{"formula": "Fe3Ge2 (iron germanide)", "sg": "P-6m2, hexagonal", "xc": "r2SCAN", "unscreened Drude plasma energy [eV]": 4.51, "lowest bare plasma energy over all polarisations [eV]": 3.65, "ħω of the lowest plasmon [eV]": 18.86, "−Re(ε)/Im(ε) at a wavelength of 633 nm": 0.04, "α_s (opaque sample) [%]": 43, "luminous transmittance of a 10 nm thick film [%]": 24}
{"formula": "intermetallic Sc4ZrCo5", "sg": "P4/mmm, tetragonal", "xc": "r2SCAN", "net spin moment [μB/atom]": 0.2}
{"formula": "NiSiTe", "sg": "Pca21", "xc": "r2SCAN", "imaginary part of the interband dielectric function at 3 eV": 28, "imaginary part of the interband dielectric function at 5 eV": 9.2}
{"formula": "TaPt9Zn2", "sg": "P4/mmm", "xc": "r2SCAN", "mean Bader charge on tantalum atoms [e]": 1.88, "mean Bader charge on platinum atoms [e]": -0.38, "mean Bader charge on zinc atoms [e]": 0.78}
{"formula": "HgCd3Te4 (mercury cadmium telluride)", "sg": "P-4m2, tetragonal", "xc": "HSE06 + SOC", "intrinsic a-axis conductivity normalised by the relaxation time τ at 600 K [×10¹⁸ per Ω m s]": 0.00093, "intrinsic a-axis conductivity normalised by the relaxation time τ at 900 K [×10¹⁸ per Ω m s]": 0.025, "relaxation-time-normalized electrical conductivity of the undoped crystal parallel to the c axis at 600 K [×10¹⁸ per Ω m s]": 0.00090, "relaxation-time-normalized electrical conductivity of the undoped crystal parallel to the c axis at 900 K [×10¹⁸ per Ω m s]": 0.024}
{"formula": "C16H22O2", "sg": "P-1, triclinic", "xc": "r²SCAN+rVV10 shifted to the HSE06 gap", "refractive index at 17° from [001] at a wavelength of 589 nm": 1.67, "refractive index for 589 nm light polarised at an angle of 43° to the a-axis": 1.69, "589 nm refractive index along an indicatrix axis inclined at 34° to b": 1.77}
{"formula": "C4H10N4S2", "sg": "P21/c", "xc": "r²SCAN+rVV10", "C 2p electron count per atom (filled states)": 2.5, "occupied C 2p band center relative to the valence band maximum [eV]": -4.85, "H 1s electron count per atom (filled states)": 0.6, "occupied H 1s band center relative to the valence band maximum [eV]": -6.91, "N 2p electron count per atom (filled states)": 3.8, "occupied N 2p band center relative to the valence band maximum [eV]": -5.48}
{"formula": "wurtzite-derived Mg2SbN3", "sg": "Cmc21, orthorhombic", "xc": "r2SCAN", "lattice thermal conductivity κ_a at 300 K from r2SCAN BTE calculations [W/m·K]": 38.33, "component of the lattice thermal conductivity tensor along b at 300 K (DFT-r2SCAN, BTE) [W/m·K]": 38.87, "lattice thermal conductivity κ_L in the c direction at 300 K from the phonon BTE with the r2SCAN functional [W/m·K]": 47.82, "Λ_50 at 300 K (phonon BTE, r2SCAN) [nm]": 276.3, "isotope-pure κ_ph at T = 300 K, averaged over directions (BTE, r2SCAN) [W/m·K]": 43.19, "relative weight of four-phonon processes in the scattering of heat-conducting phonons at 300 K (r2SCAN Boltzmann transport) [%]": 2.4}
{"formula": "Cs2Na2TiTe4", "sg": "C222", "xc": "PBEsol+DMFT", "maximum dynamically screened moment of a d shell in the paramagnetic state [Bohr magnetons]": 0.000, "largest instantaneous d-shell magnetic moment [Bohr magnetons]": 1.542}
{"formula": "AgBi5S8 (silver bismuth sulfide)", "sg": "F-43m, cubic", "xc": "r²SCAN+rVV10", "atomic volume [Å³/atom]": 28}
{"formula": "K2Li2SnTe4 (potassium lithium tin telluride)", "sg": "Ibam, orthorhombic", "xc": "r²SCAN+rVV10", "atomic volume [Å³/atom]": 33}
{"formula": "BaHfB2O6", "sg": "R-3c, rhombohedral", "case": "Gd incorporated on the Ba sublattice (Gd_Ba)", "xc": "HSE06", "remark": "4f levels left out", "transition level (+/-) above E_v [eV]": 5.23, "transition level (+/-) below E_c [eV]": 1.36, "transition level (-/3-) above E_v [eV]": 5.91, "transition level (-/3-) below E_c [eV]": 0.68}
{"formula": "Rb4NpI7", "sg": "C2/m", "xc": "r²SCAN+U", "Rb 4p electron count per atom (filled states)": 6.0, "occupied Rb 4p band center relative to the valence band maximum [eV]": -10.35, "Np 6d electron count per atom (filled states)": 1.9, "Np 5f electron count per atom (filled states)": 4.2, "occupied Np 5f band center relative to the valence band maximum [eV]": -0.55, "I 5p electron count per atom (filled states)": 5.5}
{"formula": "VAg5Zn4", "sg": "P4/mmm", "xc": "r²SCAN+rVV10", "theoretical energy band gap [eV]": 0.0}
{"formula": "intermetallic MoZn7", "sg": "Fm-3m, cubic", "xc": "r2SCAN", "V_zz at the Mo nucleus [×10²¹ V/m²]": 0.00}
{"formula": "Ca3Ag8", "sg": "C2/m", "xc": "r2SCAN", "nearest-neighbour spacing d(Ag–Ag) [Å]": 2.77, "nearest-neighbour Ca–Ag distance [Å]": 3.00}
{"formula": "Sb4Se5S", "sg": "R-3m, rhombohedral", "xc": "r²SCAN+rVV10", "bulk modulus B_0 [GPa]": 36}
{"formula": "Ba8Al16O31 (barium aluminum oxide)", "sg": "C2, monoclinic", "xc": "r2SCAN", "atomic volume [Å³/atom]": 15}
{"formula": "Sc2NbMn5B2 (scandium niobium manganese boride)", "sg": "P4/mbm, tetragonal", "xc": "r2SCAN", "Sc 3d electron count per atom (filled states)": 1.9, "normalized first moment of the occupied Sc 3d projected density of states about E_F [eV]": -1.94, "Nb 4d electron count per atom (filled states)": 4.4, "normalized first moment of the occupied Nb 4d projected density of states about E_F [eV]": -2.25, "Mn 3d electron count per atom (filled states)": 5.7, "normalized first moment of the occupied Mn 3d projected density of states about E_F [eV]": -2.39}
{"formula": "Ti3PtN (titanium platinum nitride)", "sg": "R-3c, rhombohedral", "xc": "r2SCAN", "λ at the reflectance dip [nm]": 430, "dip reflectivity R_dip [%]": 44}
{"formula": "Ni6InAs (nickel indium arsenide)", "sg": "P4/mmm, tetragonal", "xc": "r2SCAN", "As 4s electron count per atom (filled states)": 1.7, "normalized first moment of the occupied As 4s projected density of states about E_F [eV]": -12.60, "As 4p electron count per atom (filled states)": 3.7, "normalized first moment of the occupied As 4p projected density of states about E_F [eV]": -5.78}
{"formula": "TaV3C (tantalum vanadium carbide)", "sg": "Pnma, orthorhombic", "case": "(001) face", "xc": "PBEsol", "surface energy γ [J/m2]": 3.1}
{"formula": "Cd2KCsSPo2", "sg": "Cm, monoclinic", "case": "+2.4% isotropic strain within the (001) plane", "xc": "HSE06", "lowest zone-centre optic mode frequency (negative when imaginary) [1/cm]": 38.98}
{"formula": "Nb3RhC (niobium rhodium carbide)", "sg": "Cmcm, orthorhombic", "xc": "r2SCAN", "atomic volume [Å³/atom]": 15}
{"formula": "intermetallic Tb4IrAg", "sg": "F-43m, cubic", "case": "gap: HSE06", "xc": "an index that was given by hand", "remark": "with an index that was given by hand", "mask-induced best-focus difference between two pitches [nm]": 14.9, "thickness for OD 3 at 193 nm [nm]": 96, "dense L/S contrast of the mask [%]": 95.7, "thin-film refractive index (n) at λ = 193 nm": 0.94, "extinction coefficient κ of the film at a wavelength of 193 nm": 1.17}
{"formula": "intermetallic Nb3Ir4Ga", "sg": "P4/mmm, tetragonal", "xc": "r2SCAN", "intensity reflection coefficient at 450 nm [%]": 56, "intensity reflection coefficient at 550 nm [%]": 57, "intensity reflection coefficient at 633 nm [%]": 52, "intensity reflection coefficient at 650 nm [%]": 51}
{"formula": "ZrCuAs2", "sg": "P4/nmm", "xc": "r2SCAN", "Cu quadrupolar coupling constant C_Q (absolute value) [MHz]": 2.94, "highest Cu NQR frequency [MHz]": 1.47}
{"formula": "Ce15B8N25", "sg": "R-3c, rhombohedral", "case": "with r2SCAN cell and atomic positions", "xc": "HSE06", "theoretical energy band gap [eV]": 0.2}
{"formula": "Hf3PdSb7 (hafnium palladium antimonide)", "sg": "Pmm2, orthorhombic", "case": "(100) face", "xc": "RPBE", "ΔE_H (RPBE) [eV]": -0.16, "ΔE_N (RPBE) [eV]": -0.19, "ΔE_H* − ΔE_N* (RPBE) [eV]": 0.02}
{"formula": "Na5HCl4", "sg": "I4/mmm, tetragonal", "xc": "WC", "elastic stiffness c13 [GPa]": 9.72, "elastic stiffness c33 [GPa]": 51.56, "elastic stiffness c44 [GPa]": 11.81, "ν_H": 0.242, "polycrystalline longitudinal elastic wave velocity v_l [km s⁻¹]": 4.680, "transverse acoustic velocity v_T in polycrystalline form [km s⁻¹]": 2.731}
{"formula": "gamma-zirconium monohydride", "sg": "P42/mmc, tetragonal", "case": "+0.8% isotropic strain within the (001) plane", "xc": "PET-MAD-S 1.6 (machine-learned potential)", "lowest zone-centre optic mode frequency (negative when imaginary) [1/cm]": 148.8}
{"formula": "Ba2AlNbO6", "sg": "Fm-3m", "xc": "r2SCAN", "Fröhlich polaron constant α of conduction electrons": 3.12, "binding energy of the electron polaron [meV]": 259, "polaronic electron mass [m_e]": 2.9, "hole Fröhlich parameter α_h": 3.30, "binding energy of the hole polaron [meV]": 274, "effective mass of the hole polaron [m_e]": 3.9}